Computed values

## monoclinic TiAu6In in C2/m
DFT (r2SCAN) results
conventional cell volume (Z = 2): 282.2 Å³